DFT results

Crystal; Space group; System; Functional; Result; expt.
B4Rh4Sm; #137; -; r2SCAN; ΔEf -0.6 eV atom⁻¹; -
C2Nb2Ti; #15; -; r2SCAN; ΔEf -0.7 eV atom⁻¹; -
B2BaO6Pu; #148; -; r2SCAN+U; Pu atomic magnetic moment μ(Pu) 3.61 μ_B; -
Ni3P (100) [I-4]/RuAs2 (101) [Pnnm] junction; -; -; r2SCAN+rVV10; "shortest nearest-neighbor distance across the interface 2.17 angstrom; interface dipole Δ 0.22 eV"; -
Ca5S4Se; #139; -; PBEsol; ΔEf -2.2 eV atom⁻¹; -
Al4Ca3Zn2; #12; -; r2SCAN; "interband ε2 at 3 eV 12; interband ε2 at 5 eV 4.1"; -
InPSeZn; #160; -; r2SCAN; ΔEf -0.6 eV atom⁻¹; -
F2NRu; #14; -; r2SCAN+rVV10; cell volume per atom 12 Å3/atom; -
chalcopyrite As2SiZn; -; -; r2SCAN; ΔEf -0.3 eV atom⁻¹; formation enthalpy -0.241 eV/atom
F4MoO; #14; -; r2SCAN+rVV10; "mean force-constant self-term for Mo 941 N/m; mean force-constant self-term for O 354 N/m; mean force-constant self-term for F 177 N/m"; -
LaNbO4; #13; holes in the valence band; HSE06 + spin-orbit coupling; "S at carrier concentration 1e+18 cm⁻³ and T = 600 K 729 uV/K; S at carrier concentration 1e+19 cm⁻³ and T = 600 K 532 uV/K; S at carrier concentration 1e+20 cm⁻³ and T = 600 K 337 uV/K; S at carrier concentration 1e+21 cm⁻³ and T = 600 K 164 uV/K"; -
CsLaO12P4; #4; at the r2SCAN geometry; r2SCAN with independent particles and HSE06's gap, where absorption reaches 1 per μm; calculated optical band gap 7.18 eV; -
SrPdP; P63/mmc; -; r2SCAN; "width of the hyperbolic region 0.48 eV; average interband dielectric loss factor ε″ over the 800–2500 nm band 8.1"; -
PbTe3; #123; -; r2SCAN+rVV10; "plasma frequency for light polarized along a 7.27 eV; plasma frequency ωp along b 7.27 eV; ħω_p,c 7.32 eV; ωp (maximum over directions) 7.32 eV"; -
SbYZr; #139; (001) slab, outermost layer Y, subsurface Sb; r2SCAN+rVV10; Δz of surface Y (positive away from the slab center) -0.18 angstrom; -
BaGaAlSe4; P4/nbm; -1.5% biaxial strain in the (001) plane; r2SCAN+D3(BJ)-ATM+SOC; cell volume per atom 28 Å3/atom; -